Calculated properties

According to r2SCAN meta-GGA, Sn2PbSi [C2] has a Debye temperature from elastic constants of 215.0 K. According to GGA-PBEsol, rhombohedral BeCd$_{3}$STe$_{3}$ [R3m, #160] has a Debye temperature from elastic constants of 195.4 K. According to GGA-PBEsol, NaLi2AcSb2 [P-3m1] has a Debye temperature from elastic constants of 266.6 K. According to HSE06 hybrid DFT, tetragonal VPd$_{2}$Zn [P4/mmm, #123] has a Debye temperature from elastic constants of 397.1 K. According to GGA-PBEsol, orthorhombic Nb$_{2}$ZrTaW$_{4}$Si$_{4}$ [Amm2, #38] has a Debye temperature from elastic constants of 416.5 K. At the GGA-PBEsol level, BaSr2La [P4/mmm] shows a Debye temperature from elastic constants of 112.0 K. According to SevenNet-l3i5 (machine-learned potential), monoclinic Sr$_{4}$Nb$_{3}$SbO$_{14}$ [Cm, #8] has a Debye temperature from elastic constants of 438.7 K. At the WC level, trigonal Sr$_{2}$MgS$_{3}$ [P-3m1, #164] shows a Debye temperature from elastic constants of 364.7 K. At the GGA-PBEsol level, cubic HfPtCuZn [F-43m, #216] shows a Debye temperature from elastic constants of 176.0 K. At the HSE06 hybrid DFT level, SnPd2Cu [P4/mmm] shows a Debye temperature from elastic constants of 281.6 K. At the GGA-PBEsol level, monoclinic Ti$_{3}$Cr$_{2}$N$_{4}$ [C2/m, #12] (under 4 GPa pressure) shows a Debye temperature from elastic constants of 843.4 K. At the SG4 level, hexagonal KVSe$_{2}$ [P6$_{3}$/mmc, #194] shows a Debye temperature from elastic constants of 343.9 K.